[PBEsol+DMFT] Au2Nb [No. 191], 4 GPa: electronic heat capacity coefficient = 2.310 mJ/(mol K²)
[PBEsol+DMFT] Co4Rh3 [No. 44]: electronic heat capacity coefficient = 68.614 mJ/(mol K²)
[PBEsol+DMFT] TaMnGa [I4mm]: electronic heat capacity coefficient = 21.444 mJ/(mol K²)
[PBEsol+DMFT] VZr2B4 [No. 71], (001) in-plane biaxial strain of -2.4%: electronic heat capacity coefficient = 6.594 mJ/(mol K²)
[PBEsol+DMFT] Ni2CaSb2O4Se2 [No. 139], -1.2% [110] uniaxial strain: electronic heat capacity coefficient = 14.44 mJ/(mol K²)
[PBEsol+DMFT] Mn3Zn [R-3m]: electronic heat capacity coefficient = 25.380 mJ/(mol K²)
[PBEsol+DMFT] Ru9Co [P-6m2]: electronic heat capacity coefficient = 32.49 mJ/(mol K²)
[PBEsol+DMFT] Heusler GaCo2Ta: electronic heat capacity coefficient = 21.736 mJ/(mol K²)
[PBEsol+DMFT] Ti3O [No. 155]: electronic heat capacity coefficient = 5.584 mJ/(mol K²)
[PBEsol+DMFT] MoGeO2 [C2/m], -3% biaxial strain in the (010) plane, other dimensions held (remark: doubtful: differences from other cells or methods may come from unequal k-meshes, smearings or other settings): electronic heat capacity coefficient = 2.792 mJ/(mol K²)
[PBEsol+DMFT] GaFe4Hf5 [No. 123]: electronic heat capacity coefficient = 29.16 mJ/(mol K²)
[PBEsol+DMFT] PdZrP [No. 189]: electronic heat capacity coefficient = 5.358 mJ/(mol K²)